Calculated properties

## MnPt₃Zn₄ (#139)
r2SCAN results
energy above hull: 72 meV/atom
cohesive energy: 3.77 eV/atom
states at Fermi level: 0.34 per eV per atom
unenhanced Sommerfeld coefficient: 6.40 mJ/(mol K²)
density: 13.18 g/cm³
formation energy with spin-orbit coupling: -0.476 eV/atom

## MoP (I41md)
r2SCAN results
isochoric heat capacity (50 K): 4.6 J/(mol K)
isochoric heat capacity (100 K): 18.2 J/(mol K)
isochoric heat capacity (200 K): 35.8 J/(mol K)
isochoric heat capacity (298 K): 42.6 J/(mol K)
isochoric heat capacity (600 K): 47.8 J/(mol K)
isochoric heat capacity (1000 K): 49.2 J/(mol K)